First-principles data

Crystal & Space group & Method & Result \\
\hline
Ba2Co2O5 & Ima2 & r²SCAN+U & mass per unit volume 5.84 g/cc; electronic DOS g(E$_{F}$) 0.19 per eV per atom \\
TlCu2Br3 & Cmcm & r2SCAN & mass per unit volume 5.80 g/cc; cohesive energy 2.87 eV per atom \\
perovskite-type YRh$_{3}$B & Pm$\bar{3}$m, no. 221 & r2SCAN & mass per unit volume 9.32 g/cc; energy above the convex hull of competing phases -52 meV per atom; cohesive energy 6.15 eV per atom; electronic DOS g(E$_{F}$) 0.60 per eV per atom \\
orthorhombic AuBrF & Ibam, no. 72 & r2SCAN & mass per unit volume 7.19 g/cc; energy above the convex hull of competing phases 35 meV per atom; cohesive energy 2.48 eV per atom \\